Simulation summary

| Formula | Symmetry | Case | Method | Remark | Result |
|---|---|---|---|---|---|
| Y5Ga2Al | I4/mcm | - | r2SCAN | - | bulk modulus 61 GPa |
| Ag2MnGeS4 | I-42m | - | r2SCAN | - | field gradient Vzz (Ag) -5.63 ×10²¹ V/m²; field gradient's asymmetry (Ag) 0.00; field gradient Vzz (Mn) 4.11 ×10²¹ V/m²; field gradient's asymmetry (Mn) 0.00; quadrupole coupling size (Mn) 32.8 MHz; highest NQR line (Mn) 9.83 MHz |
| Pt2Cu | Cmcm | - | r2SCAN | - | plasma frequency 4.78 eV; rms Fermi velocity 4.41 ×10⁵ m/s; resistivity times mean free path 11.3 ×10⁻¹⁶ Ω m²; lowest plasma frequency 3.82 eV; highest plasma frequency 5.43 eV; resistivity times mean free path along best axis 8.95 ×10⁻¹⁶ Ω m² |
| Na<sub>3</sub>ReBr<sub>2</sub>Cl<sub>6</sub> | C2/m | - | r2SCAN+rVV10 | - | volume 26.0 Å³/atom |
| Cs<sub>2</sub>ReF<sub>6</sub> | P-3m1 | - | r2SCAN | - | net magnetic moment 0.00 μB/atom |
| Y<sub>2</sub>MgZrTe<sub>6</sub> | Fdd2 | spin polarization neglected | r2SCAN+rVV10 | - | calculated band gap 0.56 eV |
| CuCo<sub>3</sub>(PO<sub>4</sub>)<sub>4</sub> | Pm | - | HSE06 | - | sizes of the largest moments within atomic spheres (Co) 3.10 μB; sizes of the largest moments within atomic spheres (O) 0.15 μB |
| Ca<sub>8</sub>PdAu<sub>4</sub> | R-3m | - | r2SCAN | the magnetic order is undecided | largest atomic moment 0.02 μB; magnetisation 0.02 T |
| LiMn<sub>2</sub>Te<sub>3</sub> | P6<sub>3</sub>22 | double counting: fixed, bands: r2scan, kelvin: 600, wavelength: 5000 | r2SCAN+DMFT at 600 K with no U on the anions and a fixed double counting, paramagnetic, from the conductivity under 0.5 eV | - | plasma energy of the conductivity under 0.5 eV by DMFT 2.76 eV |
| KNa<sub>3</sub>O<sub>2</sub> | P-4m2 | - | HSE06+BSE | - | binding energy of the lowest direct exciton 0.732 eV; energy of the lowest bright exciton 2.719 eV; refractive index at 589 nm with excitons 2.106 |
| BaAgP<sub>3</sub>O<sub>9</sub> | P2<sub>1</sub>2<sub>1</sub>2<sub>1</sub> | Ba interstitial | r2SCAN with HSE06 band edges | further charges may be stable | unpaired electrons (charge +2) 0.00; unpaired electrons (charge +1) 1; unpaired electrons (charge 0) 0.00 |
| Ca<sub>2</sub>ZnP<sub>2</sub> | Cmc2<sub>1</sub> | - | r2SCAN | - | mean Bader basin volume (Ca) 14.1 Å³; mean Bader basin volume (Zn) 15.1 Å³; mean Bader basin volume (P) 33.3 Å³ |